DFT (r2SCAN) gives Sr6Au3P (P21/c) an energy above hull of 76 meV/atom, a cohesive energy of 3.20 eV/atom, a states at Fermi level of 0.55 per eV per atom, an unenhanced Sommerfeld coefficient of 12.9 mJ/(mol K²), a density of 5.38 g/cm³ and a formation energy with spin-orbit coupling of -0.758 eV/atom.
DFT (r2SCAN) gives La4FeAu (C2/c) an energy above hull of 101 meV/atom, a cohesive energy of 4.18 eV/atom, a states at Fermi level of 0.89 per eV per atom, an unenhanced Sommerfeld coefficient of 12.54 mJ/(mol K²), a density of 7.49 g/cm³ and a formation energy with spin-orbit coupling of -0.224 eV/atom.
DFT (r2SCAN) predicts that TbPtSn (Pnma) (remark: 4f levels left out) has an energy above hull of 21 meV/atom, a states at Fermi level of 0.44 per eV per atom, an unenhanced Sommerfeld coefficient of 3.12 mJ/(mol K²), a density of 11.96 g/cm³ and a formation energy with spin-orbit coupling of -1.159 eV/atom.
DFT (r2SCAN) gives Fe3Co (P4/nmm) an energy above hull of 55 meV/atom, a cohesive energy of 4.76 eV/atom, a states at Fermi level of 0.45 per eV per atom, an unenhanced Sommerfeld coefficient of 4.20 mJ/(mol K²) and a density of 8.14 g/cm³.
DFT (r2SCAN) gives PtAg (Pmmn) an energy above hull of 37 meV/atom, a cohesive energy of 4.32 eV/atom, a states at Fermi level of 0.38 per eV per atom, an unenhanced Sommerfeld coefficient of 1.80 mJ/(mol K²), a density of 15.53 g/cm³ and a formation energy with spin-orbit coupling of -0.029 eV/atom.
DFT (r2SCAN) predicts that NiRh5In6 (P2/m) has an energy above hull of 30 meV/atom, a cohesive energy of 4.29 eV/atom, a states at Fermi level of 0.35 per eV per atom, an unenhanced Sommerfeld coefficient of 10.0 mJ/(mol K²) and a density of 10.73 g/cm³.
DFT (r2SCAN) predicts that Cr2FeGaN (P4/mmm) has an energy above hull of 186 meV/atom, a cohesive energy of 4.08 eV/atom, a states at Fermi level of 0.56 per eV per atom, an unenhanced Sommerfeld coefficient of 6.60 mJ/(mol K²) and a density of 6.70 g/cm³.
DFT (r2SCAN) gives CaCuZn4 (Pmma) an energy above hull of 71 meV/atom, a cohesive energy of 2.16 eV/atom, a states at Fermi level of 0.39 per eV per atom, an unenhanced Sommerfeld coefficient of 5.52 mJ/(mol K²) and a density of 5.95 g/cm³.
r2SCAN+U gives Ba2FeCmO6 (Fm-3m) an energy above hull of 0.0 meV/atom, a states at Fermi level of 0.18 per eV per atom, an unenhanced Sommerfeld coefficient of 0.52 ×10⁻⁴ k_B/K per atom, a density of 7.77 g/cm³, a net moment of 10 μB per formula unit and a formation energy with spin-orbit coupling of -2.710 eV/atom.
DFT (r2SCAN) predicts that V2Ru5Ir (Cm) has an energy above hull of 17 meV/atom, a cohesive energy of 6.23 eV/atom, a states at Fermi level of 0.83 per eV per atom, an unenhanced Sommerfeld coefficient of 15.60 mJ/(mol K²), a density of 12.3 g/cm³ and a formation energy with spin-orbit coupling of -0.239 eV/atom.
DFT (r2SCAN) predicts that HoCuAl (P-62m) has an energy above hull of 0.0 meV/atom, a states at Fermi level of 0.59 per eV per atom, an unenhanced Sommerfeld coefficient of 4.17 mJ/(mol K²) and a density of 7.61 g/cm³.
DFT (r2SCAN) predicts that Ag4TeS4 (I4/m) has an energy above hull of 91 meV/atom, a cohesive energy of 2.85 eV/atom, a states at Fermi level of 0.55 per eV per atom, an unenhanced Sommerfeld coefficient of 11.79 mJ/(mol K²), a density of 5.34 g/cm³ and a formation energy with spin-orbit coupling of -0.007 eV/atom.
DFT (r2SCAN) gives Hf2PtP (P21/m) an energy above hull of 106 meV/atom, a cohesive energy of 6.67 eV/atom, a states at Fermi level of 0.33 per eV per atom, an unenhanced Sommerfeld coefficient of 3.08 mJ/(mol K²), a density of 13.6 g/cm³ and a formation energy with spin-orbit coupling of -1.225 eV/atom.
DFT (r2SCAN) gives Au8In2Ga (Immm) an energy above hull of 23 meV/atom, a cohesive energy of 3.31 eV/atom, a states at Fermi level of 0.28 per eV per atom, an unenhanced Sommerfeld coefficient of 7.2 mJ/(mol K²), a density of 15.2 g/cm³ and a formation energy with spin-orbit coupling of -0.122 eV/atom.
DFT (r2SCAN) gives Cr3S4-type FeTi2S4 (C2/m) an energy above hull of 2 meV/atom, a cohesive energy of 5.02 eV/atom, a states at Fermi level of 0.39 per eV per atom, an unenhanced Sommerfeld coefficient of 6.44 mJ/(mol K²) and a density of 3.92 g/cm³. Measurements on it find a density of 3.95 g/cm³ (heideite).
r2SCAN+rVV10 predicts that RbAg4Cl7 (Immm) has an energy above hull of 19 meV/atom, a cohesive energy of 2.83 eV/atom, a states at Fermi level of 0.38 per eV per atom, an unenhanced Sommerfeld coefficient of 10.7 mJ/(mol K²) and a density of 4.46 g/cm³.
DFT (r2SCAN) predicts that NiPtGa (P63/mmc) has an energy above hull of 29 meV/atom, a cohesive energy of 4.86 eV/atom, a states at Fermi level of 0.30 per eV per atom, an unenhanced Sommerfeld coefficient of 2.13 mJ/(mol K²), a density of 13.62 g/cm³ and a formation energy with spin-orbit coupling of -0.451 eV/atom.
DFT (r2SCAN) predicts that CaPdAu3 (Cmcm) has an energy above hull of 37 meV/atom, a cohesive energy of 3.81 eV/atom, a states at Fermi level of 0.34 per eV per atom, an unenhanced Sommerfeld coefficient of 4.05 mJ/(mol K²), a density of 12.16 g/cm³ and a formation energy with spin-orbit coupling of -0.522 eV/atom.
DFT (r2SCAN) gives Nb6RuAl (Pm-3) an energy above hull of 0.0 meV/atom, a cohesive energy of 6.33 eV/atom, a states at Fermi level of 0.71 per eV per atom, an unenhanced Sommerfeld coefficient of 13.28 mJ/(mol K²) and a density of 8.30 g/cm³.
r2SCAN+rVV10 gives BaCu2BiSb (P4/nmm) an energy above hull of 23 meV/atom, a cohesive energy of 3.67 eV/atom, a states at Fermi level of 0.31 per eV per atom, an unenhanced Sommerfeld coefficient of 3.70 mJ/(mol K²), a density of 8.17 g/cm³ and a formation energy with spin-orbit coupling of -0.486 eV/atom.
DFT (r2SCAN) gives Li4CuPu3S8 (R-3m) an energy above hull of 60 meV/atom, a cohesive energy of 4.29 eV/atom, a states at Fermi level of 0.60 per eV per atom, an unenhanced Sommerfeld coefficient of 22.6 mJ/(mol K²), a density of 5.65 g/cm³ and a formation energy with spin-orbit coupling of -1.569 eV/atom.
DFT (r2SCAN) gives Ce4PaO10 (I4/mmm) an energy above hull of 15 meV/atom, a cohesive energy of 7.21 eV/atom, a states at Fermi level of 0.60 per eV per atom, an unenhanced Sommerfeld coefficient of 21.3 mJ/(mol K²), a density of 7.79 g/cm³ and a formation energy with spin-orbit coupling of -3.839 eV/atom.
DFT (r2SCAN) gives La2Ir12P7 (P-6) an energy above hull of 78 meV/atom, a cohesive energy of 6.26 eV/atom, a states at Fermi level of 0.55 per eV per atom, an unenhanced Sommerfeld coefficient of 27.1 mJ/(mol K²), a density of 14.49 g/cm³ and a formation energy with spin-orbit coupling of -0.652 eV/atom.
DFT (r2SCAN) predicts that Nb3Ag2 (I4/mmm) has an energy above hull of 112 meV/atom, a cohesive energy of 4.90 eV/atom, a states at Fermi level of 0.67 per eV per atom, an unenhanced Sommerfeld coefficient of 7.85 mJ/(mol K²) and a density of 9.29 g/cm³.
DFT (r2SCAN) predicts that La2CrAl3 (R-3m) has an energy above hull of 29 meV/atom, a cohesive energy of 4.08 eV/atom, a states at Fermi level of 0.50 per eV per atom, an unenhanced Sommerfeld coefficient of 7.14 mJ/(mol K²) and a density of 5.05 g/cm³.
DFT (r2SCAN) gives CuAuGa2Se4 (I-42m) an energy above hull of 68 meV/atom, a cohesive energy of 3.34 eV/atom, a states at Fermi level of 0.005 per eV per atom, an unenhanced Sommerfeld coefficient of 0.096 mJ/(mol K²), a density of 6.42 g/cm³ and a formation energy with spin-orbit coupling of -0.451 eV/atom.
DFT (r2SCAN) predicts that ScCo2BC (Cmcm) has an energy above hull of 69 meV/atom, a cohesive energy of 5.81 eV/atom, a states at Fermi level of 0.54 per eV per atom, an unenhanced Sommerfeld coefficient of 6.40 mJ/(mol K²) and a density of 6.00 g/cm³.
DFT (r2SCAN) gives CaAu2Zn3 (P6/mmm) an energy above hull of 30 meV/atom, a cohesive energy of 2.68 eV/atom, a states at Fermi level of 0.37 per eV per atom, an unenhanced Sommerfeld coefficient of 5.16 mJ/(mol K²), a density of 9.28 g/cm³ and a formation energy with spin-orbit coupling of -0.467 eV/atom.
DFT (r2SCAN) gives YbCu2 (P63/mmc) an energy above hull of 8 meV/atom, a cohesive energy of 3.48 eV/atom, a states at Fermi level of 0.63 per eV per atom, an unenhanced Sommerfeld coefficient of 4.44 mJ/(mol K²), a density of 10.22 g/cm³ and a formation energy with spin-orbit coupling of -0.228 eV/atom.
DFT (r2SCAN) gives LaPtAlGe2 (I4mm) an energy above hull of 79 meV/atom, a cohesive energy of 5.05 eV/atom, a states at Fermi level of 0.38 per eV per atom, an unenhanced Sommerfeld coefficient of 4.45 mJ/(mol K²), a density of 8.34 g/cm³ and a formation energy with spin-orbit coupling of -0.849 eV/atom.
DFT (r2SCAN) predicts that MnRhIrGa (F-43m) has an energy above hull of 17 meV/atom, a cohesive energy of 5.26 eV/atom, a states at Fermi level of 0.45 per eV per atom, an unenhanced Sommerfeld coefficient of 4.28 mJ/(mol K²), a density of 12.66 g/cm³ and a formation energy with spin-orbit coupling of -0.586 eV/atom.
DFT (r2SCAN) predicts that Ta2Ni4Zn3 (P-3m1) has an energy above hull of 78 meV/atom, a cohesive energy of 4.51 eV/atom, a states at Fermi level of 0.63 per eV per atom, an unenhanced Sommerfeld coefficient of 13.41 mJ/(mol K²), a density of 11.3 g/cm³ and a formation energy with spin-orbit coupling of -0.187 eV/atom.